HfNiGe in F-43m, No. 216 by PET-OMat-S (machine-learned potential) -> softest optical mode frequency at q = 0 (negative if unstable) 191.4 cm^-1
Sr₂MgWO₆ in Fm-3m, No. 225, pressurized to 2 GPa by GGA-PBEsol (remark: doubtful) -> electron effective mass m* 1.04 m₀